r²SCAN+U gives Ba2F6V (P21/c, monoclinic) a single-crystal elastic constant C11 of 40.7 GPa, a single-crystal elastic constant C12 of 33.3 GPa, a single-crystal elastic constant C13 of 25.6 GPa, a single-crystal elastic constant C22 of 84.3 GPa, a single-crystal elastic constant C23 of 45.5 GPa and a single-crystal elastic constant C33 of 72.4 GPa.
r2SCAN predicts that Nb3P (P42/n, tetragonal) has a single-crystal elastic constant C16 of -8.5 GPa.
r2SCAN gives In2IrLa4 (C2/m, monoclinic) a single-crystal elastic constant C11 of 46.6 GPa, a single-crystal elastic constant C12 of 40.4 GPa, a single-crystal elastic constant C13 of 33.0 GPa, a single-crystal elastic constant C22 of 73.9 GPa, a single-crystal elastic constant C23 of 47.4 GPa and a single-crystal elastic constant C33 of 77.9 GPa.
r²SCAN+rVV10 gives C24H38Si2 (P-1, triclinic) a single-crystal elastic constant C24 of 5.4 GPa, a single-crystal elastic constant C25 of 1.3 GPa, a single-crystal elastic constant C26 of -0.7 GPa, a single-crystal elastic constant C34 of 1.8 GPa, a single-crystal elastic constant C35 of 5.1 GPa and a single-crystal elastic constant C36 of 0.1 GPa.
r2SCAN gives La2Pt6Ga (C2/m) a single-crystal elastic constant C46 of -2.9 GPa.
r²SCAN+rVV10 gives HfMgSe3 (Cmc21, orthorhombic) (remark: elastically unstable) a single-crystal elastic constant C11 of 104 GPa, a single-crystal elastic constant C12 of 13.7 GPa, a single-crystal elastic constant C13 of 31.3 GPa, a single-crystal elastic constant C22 of 39.7 GPa, a single-crystal elastic constant C23 of 10.0 GPa and a single-crystal elastic constant C33 of 83.9 GPa.
r2SCAN gives Lu4Zr3O12 (P1) a single-crystal elastic constant C45 of -2.4 GPa, a single-crystal elastic constant C46 of 3.4 GPa and a single-crystal elastic constant C56 of 2.9 GPa.
r2SCAN predicts that CaLaZn4 (Immm, orthorhombic) has a single-crystal elastic constant C11 of 101 GPa, a single-crystal elastic constant C12 of 40.4 GPa, a single-crystal elastic constant C13 of 36.6 GPa, a single-crystal elastic constant C22 of 57.2 GPa, a single-crystal elastic constant C23 of 38.6 GPa and a single-crystal elastic constant C33 of 104 GPa.
r2SCAN predicts that Y2Ir2Ga3 (C2/m) has a single-crystal elastic constant C46 of 2.0 GPa.
r²SCAN+rVV10 gives Bi3Sb2Te2 (C2/m, monoclinic) a single-crystal elastic constant C46 of 8.2 GPa.
r2SCAN predicts that Cu2Pd3Zn (P4/mmm, tetragonal) has a single-crystal elastic constant C11 of 205 GPa, a single-crystal elastic constant C12 of 154 GPa, a single-crystal elastic constant C13 of 152 GPa, a single-crystal elastic constant C33 of 209 GPa, a single-crystal elastic constant C44 of 98.6 GPa and a single-crystal elastic constant C66 of 100 GPa.
r²SCAN+rVV10 gives Mg6Sb5 (R-3c, rhombohedral) a single-crystal elastic constant C11 of 52.7 GPa, a single-crystal elastic constant C12 of 42.0 GPa, a single-crystal elastic constant C13 of 34.2 GPa, a single-crystal elastic constant C33 of 75.7 GPa, a single-crystal elastic constant C44 of 9.2 GPa and a single-crystal elastic constant C14 of -6.3 GPa.
r2SCAN predicts that InGa3N4 (P-43m) has a single-crystal elastic constant C11 of 251 GPa, a single-crystal elastic constant C12 of 143 GPa and a single-crystal elastic constant C44 of 131 GPa.
r²SCAN+rVV10 predicts that C10H8Br2N2Pb (C2/c) has a single-crystal elastic constant C46 of 0.8 GPa.
r2SCAN predicts that ordered V3Sn0.5Si0.5 (Pm-3, cubic) has a single-crystal elastic constant C11 of 313 GPa, a single-crystal elastic constant C12 of 123 GPa and a single-crystal elastic constant C44 of 59.8 GPa.
r²SCAN+rVV10 predicts that Sr2RhIrSi2 (P-4m2) has a single-crystal elastic constant C11 of 159 GPa, a single-crystal elastic constant C12 of 52.4 GPa, a single-crystal elastic constant C13 of 19.0 GPa, a single-crystal elastic constant C33 of 28.5 GPa, a single-crystal elastic constant C44 of 24.4 GPa and a single-crystal elastic constant C66 of 82.7 GPa.